Simulation summary

Calculations on zincblende boron antimonide with HSE06 yield an assured density-of-states mass of the holes in HSE06 of 0.52 mₑ.
Calculations on Au3NiMg4 (P4/mmm, No. 123) with r2SCAN yield a colour CIELAB (L*) of 91, a colour CIELAB (a*) of 0.00, a colour CIELAB (b*) of 0.00 and a colour CIELAB (C*) of 0.00.